Mg4BeSe2Te3 [Imm2] | r2SCAN | mean electron mass 0.24 electron masses
Mg2NH [I4_1/amd, no. 141] | r2SCAN shifted to the HSE06 gap | refractive index at 589 nm (across c) 2.21 | refractive index at 589 nm (along c) 2.17
C22H22CoN4O6 [P-1, no. 2] | r2SCAN+rVV10 shifted to the HSE06 gap | onset of direct absorption at 1 per μm 3.38 eV | computed onset above band gap 0.17 eV | direct absorption at 589 nm 0.00 per μm | efficiency of an ideal solar cell 0.5 μm thick by direct absorption 1.4 %
La2Ge2Bi [P4/mbm, no. 127] | r2SCAN+rVV10 | volume 27.1 Å³ per atom
Ti3Co2Ga3 [P-62m, no. 189], (10-10) surface, 11.4 Å film | PBEsol | surface energy 2.49 J/m²
Ba3Sc10Ru8 [P4/mmm] | r2SCAN | density 5.15 g/cm³ | energy above competing phases 46 meV/atom | cohesive energy 5.05 eV/atom | states at Fermi level 0.71 per eV per atom
Y5ScPt3Pd3 [Imm2] | MACE-MPA-0 (machine-learned potential) | lowest optical phonon at the zone centre (negative if imaginary) 35.85 cm⁻¹
Cs3Ag3Sb2 [R-3m] | HSE06 | computed least direct gap 1.97 eV | computed band gap with spin-orbit coupling 1.74 eV | computed least direct gap with spin-orbit coupling 1.96 eV